Y6Si2PSe3 (space group #12); DFT (r2SCAN); energy width ΔE of the hyperbolic window 0.00 eV; average interband dielectric loss factor ε″ over the 800–2500 nm band 4.9